Computed values

According to r2SCAN+rVV10, CsMgAsCl6 (space group P312) has an enthalpy of formation of -1.64 eV per atom. According to r2SCAN+rVV10, SnAs2Te4 (space group R-3m) has an enthalpy of formation of -0.06 eV per atom. According to r2SCAN, Ti3BBi (space group P63/mmc) has an unscreened free-electron (Drude) plasma energy of 2.02 eV, a lowest plasmon energy ħω_pl of 17.78 eV, a solar absorptance αs (opaque) of 46 %, a daylight transmittance of a 10 nm film of 34 %, an energy width ΔE of the hyperbolic window of 0.00 eV and an average interband dielectric loss factor ε″ over the 800–2500 nm band of 42. According to N12, Ba2Cd2Sb2O (space group I4/mmm) has an atomic volume of 28.4 Å³/atom. According to r2SCAN+rVV10, Rb2Cd2PuTe4 (space group C2/m) has a N(EF) with SOC of 0.27 per eV per atom. According to DD-r2SCANH with spin-orbit coupling, AgMgVO4 (space group Pnma) has a calculated E_gap of 4.65 eV. According to r2SCAN+rVV10, Tl3BeCl5 (space group I4/mcm) has a mean Bader effective charge QB of Tl of 0.76 e, a mean Bader effective charge QB of Be of 1.72 e and a mean Bader effective charge QB of Cl of -0.80 e. At the r2SCAN+rVV10 level, ruthenium-99 Mössbauer spectra of KTl2RuBr8 (space group P2/m) shows an isomer shift at Ru nuclei with respect to a metallic Ru absorber of -0.67 mm/s, a quadrupolar coupling constant at the Ru nucleus of 0.81 mm/s, a ruthenium electric field gradient (Vzz) of 10.4 ×10²¹ V/m² and a Ru quadrupolar asymmetry parameter ηQ of 0.19. According to r2SCAN+U, CdNpTiO6 (space group P-31c) has a Ti–O nearest-neighbor distance of 1.97 angstrom, a Np–O nearest-neighbor distance of 2.06 angstrom and a Cd–O nearest-neighbor distance of 2.34 angstrom. At the r2SCAN+rVV10 level, CdOI2 (space group I4/mmm) shows an atomic volume of 25.7 Å³/atom. At the r2SCAN level, SrBi2O4 (space group I41) shows a bulk modulus K of 52 GPa. According to r2SCAN+U+rVV10 shifted to the HSE06 gap, VHCl4 (space group C2/c) has a zero-frequency electronic refractive index of 1.82, an electronic part of the relative permittivity (εel) of 3.31, an optical constant n at 589 nm of 1.88, a long-wavelength birefringence of 0.085, a Δn(589 nm) of 0.103 and a V-number of 12. According to r2SCAN+rVV10, Pnma CaSnO3 (010) on P42/nmc HfO2 (001) has a work of interfacial separation of 1.81 J m-2, a shortest interatomic distance across the interface of 1.99 angstrom and an interface dipole potential of -1.02 eV. According to PET-OMat-S (machine-learned potential), Hf4W (space group I4/m) has an enthalpy of formation of 0.08 eV per atom. At the r2SCAN+rVV10 level, Nb5Co (space group Cmmm) shows an intermediate-to-maximum principal plasma frequency ratio of 0.85, a solar absorptance αs (flat surface) of 32 %, a luminous transmittance in daylight (10 nm film) of 16 %, a −ε′/ε″ (633 nm) of 0.28, a reflectance (633 nm) of 65 % and a reflectivity difference ΔR between polarisations at λ = 633 nm of 4 points. According to r2SCAN+rVV10, the (111) surface of Na5AsS4Br2 (space group Amm2) has a surface energy per unit area of 0.38 J m-2. According to r2SCAN, Y8GeSe3S3 (space group R-3m) has a calculated E_gap of 0.00 eV. According to r2SCAN, NbGaGe (space group Fdd2) has a total magnetic moment per atom of 0.00 Bohr magnetons per atom. According to r2SCAN+rVV10, CsLiBi2Se4 (space group Cmcm) has a Li–Se nearest-neighbor distance of 2.47 angstrom, a Bi–Se nearest-neighbor distance of 2.90 angstrom and a Cs–Se nearest-neighbor distance of 3.48 angstrom. At the LDA level, CsLi2N (space group P1) shows an electron band mass of 0.22 mₑ. According to r2SCAN, Ca2Ni2GaC (space group Immm) has a C11 of 175 GPa, a C12 of 76.9 GPa, a C13 of 36.5 GPa, a C22 of 236 GPa, a C23 of 21.2 GPa and a C33 of 114 GPa. According to r2SCAN+rVV10, Cs3ThNp2Se6 (space group C2/m) has a N(EF) with SOC of 0.36 per eV per atom. At the r2SCAN+rVV10 level, AgIn5Se8 (space group C2) shows an energy above the convex hull of 1 meV/atom, a crystal binding energy relative to isolated atoms of 3.34 eV per atom and a ρ_calc of 5.50 g/cc. At the r2SCAN+rVV10 level, C16H10BrF3N2O (space group P-1) shows an atomic volume of 11.0 Å³/atom. According to LDA, WAl8 (space group I4/mmm) (+2% biaxial strain parallel to (001), zero out-of-plane strain) has a density of electronic states g(E) within roughly 0.2 eV on either side of the Fermi level of 0.486 states/eV per atom, a strain-induced change in total energy of 8.961 meV/atom and a mean in-plane stress (negative in compression) of 4.373 GPa. At the r2SCAN level, TlAlF4 (thallium tetrafluoroaluminate) (space group P4/mmm) shows a B/G ratio of 2.15, a P-wave velocity VP of 4.29 km s⁻¹, a transverse speed of sound of 2.30 km s⁻¹, an average sound speed v_avg of 2.57 km s⁻¹, a TD of 317 K and a minimum lattice thermal conductivity of 0.85 W m-1 K-1. According to r2SCAN+rVV10, Tl3CeY2Se6 (space group C2/m) has an yttrium electric field gradient (Vzz) of 0.81 ×10²¹ V/m² and an Y quadrupolar asymmetry parameter ηQ of 0.29. At the r2SCAN level, Ti3W5Ru2 (space group P4/mmm) shows a ρ_calc of 13.69 g/cc, an E_hull (compound itself excluded from the hull) of 20 meV/atom, a crystal binding energy relative to isolated atoms of 7.01 eV per atom and an electronic DOS g(EF) of 0.30 per eV per atom. According to r2SCAN+U, CuCoCrO4 (space group P4122) (at 300 K) has a lattice thermal conductivity along the a axis within a single 100 nm grain of 4.6 W m-1 K-1, a grain-interior phonon thermal conductivity parallel to b at 100 nm grain size of 4.6 W m-1 K-1 and an intragrain lattice thermal conductivity along c for a grain size of 100 nm of 3.9 W m-1 K-1. At the HSE06 level, Pd2AsTe (space group P21/c) shows a calculated E_gap of 0.00 eV. At the PET-OMat-S (machine-learned potential) level, Ru5Ge (space group P-3m1) (remark: without LO-TO splitting) shows a highest Γ-point phonon frequency of 221 1/cm. At the PBEsol level, NbVFe (space group Imma) (+1.2% biaxial strain in the (010) plane) shows a lowest zone-centre optic mode frequency (negative when imaginary) of 103.0 1/cm.